DFT results

1. DyCo2Ge2 (I4/mmm): DFT-r2SCAN V/N 16 Å^3/atom
2. rubidium tin sulfide RbSn4S8 (C2/m, no. 12): r2SCAN+rVV10 avg. on-site spring constant k of Rb 23 N/m, avg. on-site spring constant k of Sn 158 N/m, avg. on-site spring constant k of S 102 N/m